Calculated properties

## Sc2In2Al3N7 (scandium indium aluminum nitride) in R-3m, Si(Al) (site 1 of 2), Si doping level: 11.1%
r2SCAN results
theoretical largest eigenvalue gap in the neighborhood of the Fermi level: 1.740 eV
theoretical occupied-unoccupied gap: 0.000 eV